Simulation summary

## Ca2BiI (space group R-3m, no. 166)
r2SCAN results
lowest zone-center optical phonon frequency (negative if imaginary): 42.31 cm^-1
linear CTE α_avg (300 K): 25.92 ppm/K
linear thermal expansivity normal to the c-axis at room temperature: 22.36 ppm/K
linear thermal expansivity along c at room temperature: 33.03 ppm/K
Grüneisen constant γ at room temperature: 1.773
molar heat capacity at constant pressure and 300 K: 101.20 J/(mol K)

## InNiSb (space group F-43m, no. 216)
r2SCAN results
lowest zone-center optical phonon frequency (negative if imaginary): 140.2 cm^-1
linear CTE α_avg (300 K): 14.61 ppm/K
Grüneisen constant γ at room temperature: 2.075
molar heat capacity at constant pressure and 300 K: 75.09 J/(mol K)
S(298.15 K): 118.35 J/(mol K)

## MgHgSi2Sb4 (space group I-4)
r2SCAN results
lowest zone-center optical phonon frequency (negative if imaginary): 35.22 cm^-1
linear CTE α_avg (300 K): 5.447 ppm/K
Grüneisen constant γ at room temperature: 0.644
molar heat capacity at constant pressure and 300 K: 185.68 J/(mol K)
S(298.15 K): 301.12 J/(mol K)

## ScInAl2N4 (space group I-4)
r2SCAN results
lowest zone-center optical phonon frequency (negative if imaginary): 193.2 cm^-1
linear CTE α_avg (300 K): 3.159 ppm/K
Grüneisen constant γ at room temperature: 0.729
molar heat capacity at constant pressure and 300 K: 136.80 J/(mol K)
S(298.15 K): 115.04 J/(mol K)

## Hf2C (space group Fd-3m, no. 227)
r2SCAN results
lowest zone-center optical phonon frequency (negative if imaginary): 126.8 cm^-1
linear CTE α_avg (300 K): 4.598 ppm/K
Grüneisen constant γ at room temperature: 1.028
molar heat capacity at constant pressure and 300 K: 62.31 J/(mol K)
S(298.15 K): 79.77 J/(mol K)

## Ti6PdSn (space group Pm-3)
PET-OMAD-S (machine-learned potential) results
lowest zone-center optical phonon frequency (negative if imaginary): 120.5 cm^-1
linear CTE α_avg (300 K): 11.72 ppm/K
Grüneisen constant γ at room temperature: 1.813
molar heat capacity at constant pressure and 300 K: 191.52 J/(mol K)
S(298.15 K): 255.04 J/(mol K)

## AgCuAl2Se4 (space group I-42m, no. 121)
r2SCAN results
lowest zone-center optical phonon frequency (negative if imaginary): 54.17 cm^-1
linear CTE α_avg (300 K): 6.822 ppm/K
Grüneisen constant γ at room temperature: 0.820
molar heat capacity at constant pressure and 300 K: 185.60 J/(mol K)
S(298.15 K): 284.00 J/(mol K)

## Zr3Ga (space group Pm-3n, no. 223)
r2SCAN results
lowest zone-center optical phonon frequency (negative if imaginary): 122.2 cm^-1
linear CTE α_avg (300 K): 9.216 ppm/K
Grüneisen constant γ at room temperature: 1.472
molar heat capacity at constant pressure and 300 K: 99.84 J/(mol K)
S(298.15 K): 148.96 J/(mol K)